[WC] Fe2TlSe2 (I4/mmm, tetragonal): net moment = 1.1 μB/atom
[r²SCAN with HSE06 band edges] Ba4Zr3O10 (I4/mmm, tetragonal), Zr interstitial (Zr_{i}): unpaired electrons (charge +4) = 0.00, unpaired electrons (charge +3) = 1
[r²SCAN+rVV10 with HSE06 band edges] InSe (0001) (P63/mmc)/Sr3V2O8 (0001) (R-3m) heterojunction: valence offset (film less substrate) = 0.04 eV, conduction offset (film less substrate) = -4.07 eV
[r²SCAN] CsCl-type FeRh, (210) facet: work function = 4.3 eV